Compound  Symmetry  Theory  Result
ZnHg2S2Se  Cmc21  DFT (r2SCAN)  unit-cell volume (Z = 4) 595.6 Å³; volume per atom 24.82 Å³
Pd(BF4)F  P4/n  r2SCAN+rVV10  unit-cell volume (14 atoms) 170.0 Å³
Cd4SnS5  I4/mmm, no. 139  r2SCAN+SOC  unit-cell volume 421.3 Å³; number of formula units Z 2; volume per atom 21.07 Å³
Y3NiO6  R-3, no. 148  r2SCAN+U  unit-cell volume (hexagonal axes) 804.6 Å³; number of atoms in the cell 60
RbAuC2  P4_2/mmc, no. 131  DFT (r2SCAN)  unit-cell volume 213.8 Å³; number of atoms in the cell 8; volume per atom 26.72 Å³
CeOs4P12  Im-3  DFT (r2SCAN)  unit-cell volume (34 atoms) 529.4 Å³
Ge7C  P-43m, no. 215  DFT (LDA)  unit-cell volume (8 atoms) 150.8 Å³
TaOTe  Cmmm  DFT-PBE  unit-cell volume 225.8 Å³; number of atoms in the cell 12
Zr2CoH5  I4cm, no. 108  DFT-PBE  unit-cell volume 270.4 Å³; number of atoms in the cell 32
CuAuIn2  Amm2, no. 38  DFT (r2SCAN)  unit-cell volume (Z = 2) 155.5 Å³
Fe5Co2Pt  R3m, no. 160  EAM (force field)  unit-cell volume (hexagonal axes, 24 atoms) 275.7 Å³
RaCd2P2  P-3m1, no. 164  hybrid DFT (HSE06)  unit-cell volume 133.5 Å³; number of formula units Z 1; volume per atom 26.70 Å³
MnAgGe  I4/mmm  PET-OMat-S (machine-learned potential)  unit-cell volume (12 atoms) 201.4 Å³; volume per atom 16.78 Å³
Hf4GaAlN2  P-6m2, no. 187  PET-MAD-S 1.6 (machine-learned potential)  unit-cell volume 124.7 Å³; number of formula units Z 1; volume per atom 15.58 Å³
Rh2HfSi  Fm-3m, no. 225  DFT (r2SCAN)  unit-cell volume 239.0 Å³; number of formula units Z 4; volume per atom 14.94 Å³
Nb2Pd  C2/m, no. 12  hybrid DFT (HSE06)  unit-cell volume (6 atoms) 99.68 Å³